DFT results

SrBiO5N (Cm, monoclinic)
functional: r²SCAN + SOC
valence-band spin splitting: 0.00 meV
conduction-band spin splitting Δ_c: 3 meV